ScTi₃C₄ in Cmmm was studied in r²SCAN, where its net magnetic moment per formula unit equals 0.00 μB. BiAuTe in C2/m was studied in r2SCAN+rVV10, where its net magnetic moment per formula unit equals 0.00 μB. K₂₄AgBi₇Cl₄₈ in P1̄ was studied in HSEsol, where its net magnetic moment per formula unit equals 0.00 μB. Within r²SCAN, Zr₃SiC₂ in P6₃/mmc is found to have a net magnetic moment per formula unit of 0.00 μB. NaAuO₂ in C2/m was studied in r2SCANh, where its net magnetic moment per formula unit equals 0.00 μB. Within r²SCAN, TlCoZrS₃ in P2₁/m is found to have a net magnetic moment per formula unit of 0.00 μB. Within PBE+U, SrMnSiO4 in P212121 is found to have a net magnetic moment per formula unit of 0.00 μB. Rb₂Ba(CO₃)₂ in R3̄m was studied in PBE0, where its net magnetic moment per formula unit equals 0.00 μB. Within HSE, YBi2O4I in P4/mmm is found to have a net magnetic moment per formula unit of 0.00 μB. Within PBE+U, BaSr₂V₃O₉ in C222₁ (remark: another spin order may be lower) is found to have a net magnetic moment per formula unit of 3.0 μB. UNI in P4/nmm was studied in rVV10, where its net magnetic moment per formula unit equals 2.00 μB. Within r²SCAN, Ir3Ga4Al in P-4n2 is found to have a net magnetic moment per formula unit of 0.00 μB.